First-principles data

Formula, Space group, Functional, Remark, Result
BiVO4 (bismuth vanadate), "P321, no. 150", PBE, -, net moment m per formula unit 0.00 μB
N2PtTi3, "P6_3/mmc, no. 194", r2SCAN, -, magnetic moment per formula unit 0.00 μB
Ba3O9Te2, "R-3c, no. 167", HSE06, -, magnetic moment 0.00 μB per formula unit
As2Mg2Sr, "P6_3/mmc, no. 194", r2SCAN, -, net moment m per formula unit 0.00 μB
CsSrBr3, Imma, HSEsol, -, magnetic moment 0.00 μB per formula unit
In2Mg3O6, "C2/m, no. 12", HSE06, -, magnetic moment per formula unit 0.00 μB
Mg3Ni5Pt, "P6_322, no. 182", r2SCAN, the magnetic order is undecided, total magnetic moment 1.42 μB per formula unit
brannerite-type zinc metavanadate, "C2/m, no. 12", r2SCAN+rVV10, -, total spin moment 0.00 μB per formula unit
Pd6B, C2/c, r2SCAN, -, total spin moment 0.00 μB per formula unit
FeNi15O32Si8, "C2/m, no. 12", HSE06, the magnetic order is undecided, magnetic moment per formula unit 2.00 μB
GdInS2, R-3m, MS-B86bl, another spin order may be lower, magnetic moment 7.0 μB/formula unit
Ba3NPt, "Cmcm, no. 63", r2SCAN, -, total spin moment 0.71 μB per formula unit
OSTe2Zn4, "I-4, no. 82", HSE06+D3, -, magnetic moment 0.00 μB/formula unit
F5FeTl2, "P4/mmm, no. 123", B1WC, -, magnetic moment per formula unit 0.00 μB
orthorhombic silver indium selenide, -, r2SCAN+rVV10, -, magnetic moment 0.00 μB/formula unit
NbCo2Ir, Fm-3m, r2SCAN, another spin order may be lower, net moment per formula unit 4.37 μB